First-principles data

## I-42d ZnSnP2(100) on F-43m InP(100), fit 2
r²SCAN+rVV10 with HSE06 band edges results
remark: not checked against measurements
valence offset (film less substrate): 0.18 eV
conduction offset (film less substrate): 0.52 eV

## HfO in P-62m
HSE06 results
remark: doubtful
computed band gap: 0.30 eV

## Ga3Mn in P4_2/mnm
r²SCAN+DMFT at 600 K with a fixed double counting results
magnetic ions' share of the states at the poorer edge of the gap by DMFT, taken as 0 if there is no gap or a wide band sets it: 0.00 %

## HfK2PoO6 in Fm-3m
HSE06 results
computed band gap: 2.36 eV